First-principles data

r2SCAN meta-GGA predicts that RhGe₅P₃ [No. 1] has a magnetic moment of 0.00 μB per formula unit.